Calculated properties

Task: estimate the r2SCAN+U result for NiHgAgF₆ in C2/c.
Answer: electrons per atom (filled shells, F 2p) 5.7 and band centre from the valence band top (filled shells, F 2p) -3.13 eV

Q: What does r2SCAN+rVV10 give for InZr2S4 in P2/m?
A: The electrons per atom (filled shells, In 5s) is 1.8, the band centre from the Fermi level (filled shells, In 5s) is -3.83 eV, the electrons per atom (filled shells, In 5p) is 1.0, the electrons per atom (filled shells, Zr 4d) is 2.7, the electrons per atom (filled shells, S 3p) is 4.6 and the band centre from the Fermi level (filled shells, S 3p) is -3.95 eV.

Q: What does r2SCAN+U give for FeCu₂F₆ in P2₁/c?
A: The electrons per atom (filled shells, Cu 3d) is 9.1, the band centre from the valence band top (filled shells, Cu 3d) is -4.76 eV, the electrons per atom (filled shells, Fe 3d) is 6.1, the band centre from the valence band top (filled shells, Fe 3d) is -3.52 eV, the electrons per atom (filled shells, F 2p) is 5.7 and the band centre from the valence band top (filled shells, F 2p) is -5.29 eV.

Task: estimate the r²SCAN result for GaCaBa₂ in P4/mmm.
Answer: electrons per atom (filled shells, Ba 5p) 6.0, band centre from the Fermi level (filled shells, Ba 5p) -14.20 eV, electrons per atom (filled shells, Ga 4s) 1.8, band centre from the Fermi level (filled shells, Ga 4s) -5.61 eV, electrons per atom (filled shells, Ga 4p) 2.9 and band centre from the Fermi level (filled shells, Ga 4p) -0.99 eV

Q: What does r²SCAN give for Fe₃Sc₂Si in R3̄m?
A: The electrons per atom (filled shells, Sc 3d) is 2.0, the band centre from the Fermi level (filled shells, Sc 3d) is -1.85 eV, the electrons per atom (filled shells, Fe 3d) is 6.8, the band centre from the Fermi level (filled shells, Fe 3d) is -2.33 eV, the electrons per atom (filled shells, Si 3p) is 3.3 and the band centre from the Fermi level (filled shells, Si 3p) is -3.68 eV.

Q: What does r²SCAN give for Al₉Pt₂La in I4₁/amd?
A: The electrons per atom (filled shells, Al 3p) is 2.1 and the band centre from the Fermi level (filled shells, Al 3p) is -4.46 eV.

Q: What does r²SCAN give for potassium metaborate in R3̄c?
A: The electrons per atom (filled shells, K 3p) is 6.0, the band centre from the valence band top (filled shells, K 3p) is -11.50 eV, the electrons per atom (filled shells, B 2p) is 1.1, the band centre from the valence band top (filled shells, B 2p) is -4.75 eV, the electrons per atom (filled shells, O 2p) is 5.0 and the band centre from the valence band top (filled shells, O 2p) is -2.74 eV.

Q: What does r²SCAN give for In2Ga6Sn in P-3m1?
A: The electrons per atom (filled shells, Ga 4p) is 1.9, the band centre from the Fermi level (filled shells, Ga 4p) is -3.95 eV, the electrons per atom (filled shells, Sn 5s) is 1.3, the band centre from the Fermi level (filled shells, Sn 5s) is -6.91 eV, the electrons per atom (filled shells, Sn 5p) is 2.4 and the band centre from the Fermi level (filled shells, Sn 5p) is -3.37 eV.